Computed values

Task: estimate the HSE06 + SOC result for electrons in AgHg2GaS4 (I-42m).
Answer: Seebeck coefficient S at room temperature and doping concentration 1e+18 cm⁻³ -235 uV/K, Seebeck coefficient S at room temperature and doping concentration 1e+19 cm⁻³ -83 uV/K and Seebeck coefficient S at room temperature and doping concentration 1e+20 cm⁻³ -24 uV/K

Q: What does r2SCAN meta-GGA give for Nb2Pd8In (#12)?
A: The magnitude of e²qQ/h at the In site is 108 MHz and the position of the highest-frequency peak in the indium NQR spectrum is 18.1 MHz.